DFT results

We ran r2SCAN, quasi-harmonic to first order, at constant pressure, with the electrons' part, if any on Al₆MoO₁₂ (#148) and found that its heat capacity at constant pressure at 300 K by r2SCAN is 329 J/(mol K).
We ran PBEsol+DMFT on VCo₂ (#71) and found that its electronic heat capacity coefficient γ is 17.097 mJ/(mol K²).
When BaZnO (#63) is calculated with PET-MAD, harmonic, on a structure that the potential relaxed and DFT didn't, the ratio of the lowest phonon gap's upper edge to its lower (1 if there is no gap) by a learned potential is 1.16, the zero-point energy by a learned potential is 27.8 meV per atom and the vibrational entropy at 298 K by a learned potential is 113.7 J/(mol K).
When RbGdAgTe₃ (#63) is calculated with r2SCAN+rVV10, the energy above hull is 63 meV/atom, the cohesive energy is 3.69 eV/atom, the states at Fermi level is 0.62 per eV per atom, the unenhanced Sommerfeld coefficient is 8.82 mJ/(mol K²), the density is 6.00 g/cm³ and the formation energy with spin-orbit coupling is -1.063 eV/atom.
We ran r2SCAN+U on BaMn(PO₄)F₂ (#14) and found that its isochoric heat capacity (50 K) is 33.3 J/(mol K), its isochoric heat capacity (100 K) is 78.3 J/(mol K), its isochoric heat capacity (200 K) is 135.0 J/(mol K), its isochoric heat capacity (298 K) is 164.7 J/(mol K), its isochoric heat capacity (600 K) is 202.5 J/(mol K) and its isochoric heat capacity (1000 K) is 216.0 J/(mol K).
When ZnCr₂O₆ (#12) is calculated with r2SCAN+U, the vibrational entropy (50 K) is 13.5 J/(mol K), the vibrational entropy (100 K) is 45.9 J/(mol K), the vibrational entropy (200 K) is 116.1 J/(mol K), the vibrational entropy (298 K) is 174.6 J/(mol K), the vibrational entropy (600 K) is 304.2 J/(mol K) and the vibrational entropy (1000 K) is 411.3 J/(mol K).
We ran r2SCAN+rVV10 on Y₆Sn₂TeSe₃ (#12) and found that its energy above hull is 31 meV/atom, its cohesive energy is 5.24 eV/atom, its states at Fermi level is 0.30 per eV per atom, its unenhanced Sommerfeld coefficient is 8.5 mJ/(mol K²), its density is 5.87 g/cm³ and its formation energy with spin-orbit coupling is -1.607 eV/atom.
When Pd₂C (#140) is calculated with PBEsol+DMFT, the electronic heat capacity coefficient γ is 2.862 mJ/(mol K²).
When Ta₂MnFe (#123) is calculated with r2SCAN, the energy above hull is 33 meV/atom, the cohesive energy is 6.03 eV/atom, the states at Fermi level is 0.61 per eV per atom, the unenhanced Sommerfeld coefficient is 5.80 mJ/(mol K²), the density is 13.82 g/cm³ and the formation energy with spin-orbit coupling is -0.093 eV/atom.
We ran PBEsol+DMFT on the (110) surface of LaYRhCu (F-43m) (7.4 Å film) and found that its electronic heat capacity coefficient γ is 8.556 mJ/(mol K²).
When Y₂O₂(SeO₄) (#142) is calculated with r2SCAN, the isochoric heat capacity (50 K) is 23.4 J/(mol K), the isochoric heat capacity (100 K) is 68.4 J/(mol K), the isochoric heat capacity (200 K) is 133.2 J/(mol K), the isochoric heat capacity (298 K) is 167.4 J/(mol K), the isochoric heat capacity (600 K) is 205.2 J/(mol K) and the isochoric heat capacity (1000 K) is 216.9 J/(mol K).
When Li4MoO5 (I4) is calculated with r2SCAN+U, harmonic, the zero-point energy by r2SCAN+U is 72.9 meV per atom, the vibrational entropy at 298 K by r2SCAN+U is 159 J/(mol K) and the harmonic heat capacity per volume at 298 K by r2SCAN+U is 3.45 MJ/(m³·K).
We ran PBEsol+DMFT on TiAlN (#119) and found that its electronic heat capacity coefficient γ is 6.651 mJ/(mol K²).
We ran r2SCAN on YTOS (Y2Ti2O5S2) (#139) and found that its vibrational entropy (100 K) is 52 J/(mol K), its vibrational entropy (200 K) is 148 J/(mol K), its vibrational entropy (298 K) is 230 J/(mol K), its vibrational entropy (600 K) is 400 J/(mol K) and its vibrational entropy (1000 K) is 535 J/(mol K).
When Ti₆IrGa (#200) is calculated with r2SCAN, the energy above hull is 9 meV/atom, the cohesive energy is 5.23 eV/atom, the states at Fermi level is 0.65 per eV per atom, the unenhanced Sommerfeld coefficient is 12.16 mJ/(mol K²), the density is 7.14 g/cm³ and the formation energy with spin-orbit coupling is -0.475 eV/atom.
We ran r2SCAN+U on nickel tantalate (NiTa2O6) (#150) and found that its vibrational entropy (50 K) is 9.0 J/(mol K), its vibrational entropy (100 K) is 36.0 J/(mol K), its vibrational entropy (200 K) is 102.6 J/(mol K), its vibrational entropy (298 K) is 162.9 J/(mol K), its vibrational entropy (600 K) is 296.1 J/(mol K) and its vibrational entropy (1000 K) is 405.0 J/(mol K).